DFT results

RbTlGe2Te3 in C2; r2SCAN+rVV10; total spin moment per formula unit 0.00 μB
Fe2SiN3 in Cmc21; r2SCAN meta-GGA; total spin moment per formula unit 0.00 μB
Pt2PdNi3 in P2/m; DFT (PBEsol) (remark: another spin order may be lower); total spin moment per formula unit 2.98 μB
copper oxyselenite in P21/c; r2SCAN meta-GGA; total spin moment per formula unit 0.00 μB